First-principles data

Calculations on trigonal Cd6 Se1 Te5 (space group P31m, #157) with GGA-PBEsol yield a unit cell volume of 397.1 Å³ and a number of formula units Z of 1. Calculations on MgIrZn2 (space group Fmmm) with TM yield a unit-cell volume of 225.6 Å³ and a number of atoms in the cell of 16. With RPBE, we obtain for scheelite-type SrMoO4 (space group I4_1/a, #88) a volume of the unit cell (Z = 4) of 384.0 Å³. Calculations on CaMg3CuSe5 (space group Imm2) with GGA-PBEsol yield a cell volume of 410.5 Å³ and a number of formula units Z of 2. With MACE-MPA-0 (machine-learned potential), we obtain for tetragonal Co8 Pt1 (space group I4/mmm, #139) a volume of the unit cell of 207.8 Å³ and a number of formula units Z of 2. With GGA-PBEsol, we obtain for orthorhombic Al1 Sn1 Zn1 Zr1 (space group Pmmm, #47) a unit cell volume (4 atoms) of 73.15 Å³. Calculations on CsNa2BiSe4 (space group I-42m) with PET-OMat-S (machine-learned potential) yield a cell volume V (16 atoms) of 579.2 Å³. Calculations on orthorhombic ordered Ga0.5In0.5P0.5As0.5 (space group P222_1, #17) with HSE yield a volume of the conventional unit cell (8 atoms) of 193.6 Å³ and a volume per atom of 24.20 Å³.